First-principles data

TiRuRh2 in P4/mmm by r2SCAN => shear modulus 125 GPa, E-modulus 323 GPa, lateral contraction ratio ν 0.29, calculated density 10.6 g/cm³, incompressibility K 258 GPa, universal anisotropic index 0.98